Calculated properties

Compound	Functional	Remark	Barrier height ΦBn [eV]	Barrier height ΦBp [eV]
PdSi/Si(110) contact	r2SCAN with HSE06 band edges	this method failed its lab check	0.64	0.48